Calculated properties

1. Cd2SnGeAs2Sb2 in P1, #1: r2SCAN meta-GGA volume of the conventional unit cell (8 atoms) 239.4 Å³, volume per atom 29.93 Å³
2. Ag16Cu8SbO4(PO4)7 in P1: r2SCAN meta-GGA volume of the conventional unit cell (64 atoms) 829.4 Å³, volume per atom 12.96 Å³
3. gray tin (tin): PET-OMAD-S (machine-learned potential) volume of the conventional unit cell (8 atoms) 278.3 Å³
4. B3O3N in R32, #155: r2SCAN meta-GGA volume of the conventional unit cell (hexagonal axes, 21 atoms) 200.1 Å³